Formula & Symmetry & Case & Method & Remark & Result & experiment \\
\hline
CoNi$_{6}$Si$_{7}$ & P4/mmm, No. 123 & -0.5% biaxial strain in the (100) plane & r2SCAN & - & c 19.67 Å; volumetric mass density 6.651 g/cm³; average distance from each atom to its closest neighbor 2.401 Å; minimum first-shell coordination distance d$_{min}$ of Ni 2.393 Å; longest center-to-vertex distance in the Ni coordination polyhedron 2.438 Å; strain component in the direction normal to (100) 0.829 % & - \\
HfAgKF$_{6}$ & P312, No. 149 & - & r2SCAN & doubtful: two programs disagree under PBEsol & c 5.215 Å & - \\
Au$_{4}$Ti & I4/m, No. 87 & +1.5% uniaxial strain along [100] & r2SCAN & - & c 3.931 Å; volumetric mass density 16.32 g/cm³; average distance from each atom to its closest neighbor 2.803 Å; minimum first-shell coordination distance d$_{min}$ of Au 2.784 Å; longest center-to-vertex distance in the Au coordination polyhedron 3.085 Å; average Poisson strain -0.607 % & unstrained Au4Ti (D1a, I4/m): a = 6.46, c = 3.975 Å \\
Ta$_{5}$Ti$_{2}$ & I4/mmm, No. 139 & -2.4% biaxial strain in the (100) plane & r2SCAN & - & c 22.23 Å; volumetric mass density 13.50 g/cm³; average distance from each atom to its closest neighbor 2.829 Å; minimum first-shell coordination distance d$_{min}$ of Ti 2.812 Å; longest center-to-vertex distance in the Ti coordination polyhedron 3.423 Å; strain component in the direction normal to (100) 3.301 % & - \\